Simulation summary

Crystal & Symmetry & Theory & E$_f$ [eV per atom] \\
\hline
CrAs$_2$ & #194 & LDA & -0.05 \\